Simulation summary

* TiICl2 (P-1): hybrid DFT (HSE06) computed Eg 2.4 eV
* filled skutterudite CaRu4As12: DFT (r2SCAN) shear modulus μ 73 GPa, Young's modulus of elasticity 186 GPa